Calculated properties

| Formula | Symmetry | Functional | Result |
|---|---|---|---|
| NiPd3Si4 | I4mm | r²SCAN | volume of the conventional unit cell 216.8 Å³; number of atoms in the cell 16 |
| RhAlCu4 | P4/mmm | BEEF-vdW | volume of the conventional unit cell (6 atoms) 77.70 Å³ |
| Mo3Cr | Pm-3n | r²SCAN | volume of the conventional unit cell 118.3 Å³; number of formula units Z 2 |
| Ta2WIr | P4/mmm | r²SCAN | volume of the conventional unit cell (Z = 1) 65.85 Å³ |